Simulation summary

Q: What does DFT-r2SCAN give for monoclinic Ba$_{2}$AgPuO$_{6}$ (barium silver plutonium oxide) (C2/m, monoclinic)?
A: The hull distance is 0.0 meV per atom, the cohesive energy E$_{c}$ is 5.23 eV/atom, the ρ is 7.50 g cm⁻³ and the heat of formation with spin-orbit effects included is -2.566 eV/atom.

Task: estimate the DFT-r2SCAN result for U3TiGe5 (P63/mcm).
Answer: E$_{form}$ -0.54 eV/atom